First-principles data

Calculations on ZrTi2O6 (zirconium titanium oxide) (P1) with r²SCAN yield a refractive index n for polarisation along θ = 89° from z, φ = −90° from x of 2.310, a refractive index n for polarisation along θ = 9° from z, φ = 8° from x of 2.471 and a refractive index n for polarisation along θ = 81° from z, φ = 180° from x of 2.506.
With r²SCAN, we obtain for rhombohedral BaTiO3 (R3m) a no of 2.328 and a refractive index for light polarized along the c axis of 2.219. When BaTiO3 (P4mm) is measured, the refractive index is 2.4 (single crystal, at 633 nm, in the basal plane) and the refractive index is 2.364 (single crystal, at 630 nm, along c, uniaxial polymorph).